We ran PBEsol+DMFT on RuIr2Cu (space group P4/mmm) and found that its electronic specific heat coefficient is 7.552 mJ/(mol K²).
We ran PET-OMat, anharmonic (SCPH), at 300 K, on a structure that the potential relaxed and DFT didn't on Ti4TaAl3 (space group P4/mmm) (temperature: 300) and found that its mean atomic volume at 300 K by SCPH with a machine-learned force field (MLFF) is 16.76 A^3/atom and its MLP-based SCPH phonon entropy S$_{ph}$ at 300 K is 220.8 J/(mol K).
We ran r2SCAN on Y$_{2}$Co$_{2}$Ga$_{3}$ (space group C2/m) and found that its ΔE$_{hull}$ is 97 meV/atom, its atomization energy per atom is 4.20 eV atom⁻¹, its DOS(E$_{F}$) is 0.60 per eV per atom, its unrenormalized Sommerfeld coefficient γ$_{0}$ is 9.94 mJ/(mol K²) and its calculated density is 6.84 g/cm^3.
We ran r2SCAN on MgCoNi (space group Imma) and found that its ΔE$_{hull}$ is 31 meV/atom, its atomization energy per atom is 3.76 eV atom⁻¹, its DOS(E$_{F}$) is 0.52 per eV per atom, its unrenormalized Sommerfeld coefficient γ$_{0}$ is 3.66 mJ/(mol K²) and its calculated density is 5.96 g/cm^3.
When ZrNbAlC (space group P$\bar{6}$m2) is calculated with r2SCAN, the ΔE$_{hull}$ is 52 meV/atom, the atomization energy per atom is 6.50 eV atom⁻¹, the DOS(E$_{F}$) is 0.37 per eV per atom, the unrenormalized Sommerfeld coefficient γ$_{0}$ is 3.44 mJ/(mol K²) and the calculated density is 5.86 g/cm^3.
We ran PET-OMAD-S (machine-learned potential) on GaPSSe$_{3}$ (space group P1) and found that its lowest zone-center optical phonon frequency (negative if imaginary) is 49.28 cm^-1, its mean coefficient of linear thermal expansion at T = 300 K is 25.90 10⁻⁶/K, its macroscopic Grüneisen parameter at 300 K is 0.932, its heat capacity at constant pressure (300 K) is 138.54 J/(mol K) and its standard entropy at 298.15 K is 207.84 J/(mol K).
When Sr$_{6}$Au$_{2}$N (space group P2$_{1}$/c) is calculated with r2SCAN, the ΔE$_{hull}$ is 7 meV/atom, the atomization energy per atom is 3.10 eV atom⁻¹, the DOS(E$_{F}$) is 0.55 per eV per atom, the unrenormalized Sommerfeld coefficient γ$_{0}$ is 11.61 mJ/(mol K²), the calculated density is 5.10 g/cm^3 and the SOC-corrected formation energy is -0.618 eV atom⁻¹.
When La$_{3}$IrZn$_{3}$ (space group C2/m) is calculated with r2SCAN, the ΔE$_{hull}$ is 61 meV/atom, the atomization energy per atom is 3.80 eV atom⁻¹, the DOS(E$_{F}$) is 0.82 per eV per atom, the unrenormalized Sommerfeld coefficient γ$_{0}$ is 13.58 mJ/(mol K²), the calculated density is 7.75 g/cm^3 and the SOC-corrected formation energy is -0.457 eV atom⁻¹.
We ran r2SCAN on HfCu (space group P4mm) and found that its ΔE$_{hull}$ is 44 meV/atom, its atomization energy per atom is 5.26 eV atom⁻¹, its DOS(E$_{F}$) is 0.58 per eV per atom, its unrenormalized Sommerfeld coefficient γ$_{0}$ is 2.74 mJ/(mol K²), its calculated density is 12.01 g/cm^3 and its SOC-corrected formation energy is -0.136 eV atom⁻¹.
We ran r2SCAN on Eu$_{7}$Cl$_{2}$F$_{12}$ (space group P$\bar{6}$) and found that its entropy of lattice vibrations at 50 K is 67 J/(mol K), its entropy of lattice vibrations at 100 K is 214 J/(mol K), its entropy of lattice vibrations at 200 K is 475 J/(mol K), its entropy of lattice vibrations at 298 K is 657 J/(mol K), its entropy of lattice vibrations at 600 K is 1008 J/(mol K) and its entropy of lattice vibrations at 1000 K is 1273 J/(mol K).
When La2Ir3PtSi4 (space group P-4m2) is calculated with r2SCAN, the ΔE$_{hull}$ is 64 meV/atom, the atomization energy per atom is 6.45 eV atom⁻¹, the DOS(E$_{F}$) is 0.48 per eV per atom, the unrenormalized Sommerfeld coefficient γ$_{0}$ is 11.3 mJ/(mol K²), the calculated density is 10.87 g/cm^3 and the SOC-corrected formation energy is -1.084 eV atom⁻¹.
We ran r2SCAN on NiRh$_{2}$Zn (space group P4/mmm) and found that its ΔE$_{hull}$ is 50 meV/atom, its atomization energy per atom is 4.42 eV atom⁻¹, its DOS(E$_{F}$) is 0.65 per eV per atom, its unrenormalized Sommerfeld coefficient γ$_{0}$ is 6.12 mJ/(mol K²) and its calculated density is 10.69 g/cm^3.
When Ba$_{5}$Pt$_{2}$O$_{9}$ (space group P321) is calculated with r2SCAN, the entropy of lattice vibrations at 50 K is 53 J/(mol K), the entropy of lattice vibrations at 100 K is 147 J/(mol K), the entropy of lattice vibrations at 200 K is 309 J/(mol K), the entropy of lattice vibrations at 298 K is 434 J/(mol K), the entropy of lattice vibrations at 600 K is 688 J/(mol K) and the entropy of lattice vibrations at 1000 K is 886 J/(mol K).
When Y4CCl6 (space group Pbam) is calculated with r2SCAN+rVV10, the ΔE$_{hull}$ is 0.0 meV/atom, the atomization energy per atom is 5.19 eV atom⁻¹, the DOS(E$_{F}$) is 0.31 per eV per atom, the unrenormalized Sommerfeld coefficient γ$_{0}$ is 7.9 mJ/(mol K²) and the calculated density is 3.28 g/cm^3.
We ran PBEsol+DMFT on TaCo$_{2}$Ni (space group I$\bar{4}$m2) and found that its electronic specific heat coefficient is 35.580 mJ/(mol K²).
We ran PBEsol+DMFT on PdS2 (space group Pnnm) (+1.2% biaxial strain in the (100) plane) and found that its electronic specific heat coefficient is 4.458 mJ/(mol K²).
We ran r2SCAN on Ba2MgPd4Ge3 (space group P-4m2) and found that its ΔE$_{hull}$ is 75 meV/atom, its atomization energy per atom is 4.06 eV atom⁻¹, its DOS(E$_{F}$) is 0.58 per eV per atom, its unrenormalized Sommerfeld coefficient γ$_{0}$ is 13.6 mJ/(mol K²) and its calculated density is 7.31 g/cm^3.
When GdAuTe$_{2}$ (space group P$\bar{4}$2$_{1}$m) is calculated with r2SCAN, harmonic, at constant volume, the harmonic vibrational heat capacity at 298 K calculated with r2SCAN is 98.0 J/(mol K).
We ran r2SCAN on YAgSn$_{3}$ (space group Pbcm) and found that its ΔE$_{hull}$ is 82 meV/atom, its atomization energy per atom is 3.67 eV atom⁻¹, its DOS(E$_{F}$) is 0.43 per eV per atom, its unrenormalized Sommerfeld coefficient γ$_{0}$ is 5.00 mJ/(mol K²), its calculated density is 7.48 g/cm^3 and its SOC-corrected formation energy is -0.318 eV atom⁻¹.
We ran r2SCAN on Ta$_{2}$MoIr (space group P4/mmm) and found that its ΔE$_{hull}$ is 23 meV/atom, its atomization energy per atom is 7.62 eV atom⁻¹, its DOS(E$_{F}$) is 0.52 per eV per atom, its unrenormalized Sommerfeld coefficient γ$_{0}$ is 4.88 mJ/(mol K²), its calculated density is 16.53 g/cm^3 and its SOC-corrected formation energy is -0.467 eV atom⁻¹.
When Ni$_{6}$GeSi (space group P4/mmm) is calculated with r2SCAN, the ΔE$_{hull}$ is 0.0 meV/atom, the atomization energy per atom is 4.90 eV atom⁻¹, the DOS(E$_{F}$) is 0.52 per eV per atom, the unrenormalized Sommerfeld coefficient γ$_{0}$ is 9.84 mJ/(mol K²) and the calculated density is 8.78 g/cm^3.
We ran PBEsol on HfNbC$_{2}$ (space group P4/mmm) and found that its standard entropy at 298.15 K is 73.20 J/(mol K).
We ran r2SCAN on rhombohedral holmium oxyfluoride (HoOF) and found that its entropy of lattice vibrations at 50 K is 4.5 J/(mol K), its entropy of lattice vibrations at 100 K is 17.4 J/(mol K), its entropy of lattice vibrations at 200 K is 45.0 J/(mol K), its entropy of lattice vibrations at 298 K is 67.8 J/(mol K), its entropy of lattice vibrations at 600 K is 114.9 J/(mol K) and its entropy of lattice vibrations at 1000 K is 151.8 J/(mol K).
When VSn$_{2}$ (space group P6$_{2}$22) is calculated with PBEsol+DMFT, the electronic specific heat coefficient is 18.153 mJ/(mol K²).